BeTe [R-3m] by r2SCAN+rVV10 -> Cv(50 K) 14.0 J/(mol K), Cv(100 K) 23.6 J/(mol K), Cv(200 K) 36.4 J/(mol K), Cv(298 K) 42.4 J/(mol K), Cv(600 K) 47.8 J/(mol K), Cv(1000 K) 49.0 J/(mol K)
Ag5(PO4)Se [P4/nmm] by r²SCAN -> Cv(50 K) 96 J/(mol K), Cv(100 K) 154 J/(mol K), Cv(200 K) 201 J/(mol K), Cv(298 K) 226 J/(mol K), Cv(600 K) 256 J/(mol K), Cv(1000 K) 267 J/(mol K)
V6Ni16Si7 [Fm-3m] by r²SCAN -> Cv(50 K) 93 J/(mol K), Cv(100 K) 328 J/(mol K), Cv(200 K) 560 J/(mol K), Cv(298 K) 638 J/(mol K), Cv(600 K) 699 J/(mol K), Cv(1000 K) 713 J/(mol K)
SnF4 [I41/a] by r²SCAN -> Cv(50 K) 14.0 J/(mol K), Cv(100 K) 40.5 J/(mol K), Cv(200 K) 81.5 J/(mol K), Cv(298 K) 100.5 J/(mol K), Cv(600 K) 118.0 J/(mol K), Cv(1000 K) 122.0 J/(mol K)